alpha-Sn [Fd-3m], -0.5% biaxial strain in the (001) plane
functional: PBEsol
bulk modulus: 43 GPa
experiment: unstrained Sn (Fd-3m): bulk modulus 42.5 GPa (semiconducting form)

Sc3Li3Te2O12 [P1, No. 1]
functional: r2SCAN+rVV10
formation energy: -2.51 eV/atom

Rb2Ni2Se3O9 [R3m, No. 160]
functional: r2SCAN+U
density: 4.65 g/cm³
energy above competing phases: -6 meV/atom

Bi3SbSe3Te3 [Cm, No. 8], 2D sheet, number of layers: 2
functional: PBE+D3(BJ)
cleavage energy: 0.43 J/m2

AgCsCl2 [Cmce, No. 64]
functional: r2SCAN
density: 3.84 g/cm³
energy above competing phases: 29 meV/atom
cohesive energy: 2.98 eV/atom

ScOs3B4 [P63/m]
functional: r2SCAN
density: 12.90 g/cm³
cohesive energy: 7.01 eV/atom
states at Fermi level: 0.22 per eV per atom

ReLaSi [P4/nmm, No. 129]
functional: r2SCAN
magnetic moment: 0.00 μB/atom

Fe3O4 [Cmc21]
functional: r2SCAN+U
density: 5.55 g/cm³
energy above competing phases: 96 meV/atom
experiment: Fe3O4 (magnetite, Fd-3m): density 5.17 g/cm³